Simulation summary

ordered In₀.₂₅Ga₀.₇₅P₀.₅As₀.₅ (P3m1, trigonal); r²SCAN; volume of the conventional unit cell 182.8 Å³; number of atoms in the cell 8
α-TiCl3 (R-3); rev-vdW-DF2; volume of the conventional unit cell (hexagonal axes, 24 atoms) 536.5 Å³
Pd5RhTe4 (P1); r²SCAN; volume of the conventional unit cell (Z = 2) 424.4 Å³
TiW2O8 (P2/c); HSE06; volume of the conventional unit cell (Z = 2) 257.6 Å³
Pt5InP (P4/mmm); HSEsol; volume of the conventional unit cell (Z = 1) 107.0 Å³
Br₆OsS₂ (C2/c, monoclinic); r2SCAN+rVV10; volume of the conventional unit cell (36 atoms) 1060 Å³
Au₅Ge (R32, rhombohedral); MACE-MPA-0 (machine-learned potential); volume of the conventional unit cell (hexagonal axes, Z = 3) 327.3 Å³
Co₄Mn₁₉S₁₄ (Amm2, orthorhombic); r²SCAN; volume of the conventional unit cell (Z = 4) 2827 Å³; volume per atom 19.10 Å³
CSe₂ (carbon diselenide) (Pa3̄, cubic); LDA; volume of the conventional unit cell 309.3 Å³; number of formula units Z 4; volume per atom 25.78 Å³
BaCrS₂ (P4/nmm, tetragonal); r²SCAN; volume of the conventional unit cell 194.8 Å³; number of atoms in the cell 8
Ba₃Br₂Fe₂O₅ (I2₁3, cubic); r2SCAN+U+rVV10; volume of the conventional unit cell (Z = 4) 1014 Å³; volume per atom 21.13 Å³
Mg3Nb2O8 (C2/m); r²SCAN; volume of the conventional unit cell 306.2 Å³; number of atoms in the cell 26
PAsO4 (Pnma); PBE+D3(BJ); volume of the conventional unit cell 309.1 Å³; number of formula units Z 4
La₂NbO₈Ta (P2, monoclinic); r²SCAN; volume of the conventional unit cell 165.4 Å³; number of formula units Z 1
Ag₂BeSiTe₄ (I4̄, tetragonal); r2SCAN+rVV10; volume of the conventional unit cell 441.8 Å³; number of formula units Z 2; volume per atom 27.61 Å³
fluorite-type lutetium dihydride; PET-OMat-S (machine-learned potential); volume of the conventional unit cell 126.1 Å³; number of formula units Z 4; volume per atom 10.51 Å³